First-principles data

With r²SCAN+rVV10, we obtain for Zn0.39Sn0.34Ga0.27O1.48 glass (remark: a learned potential made the glass) a density of 6.029 g/cm³, a Young's modulus of 120.900 GPa, a mean coordination of the cations of 4.988, a mean bond length of 2.002 Å and a formation energy of -1.769 eV/atom.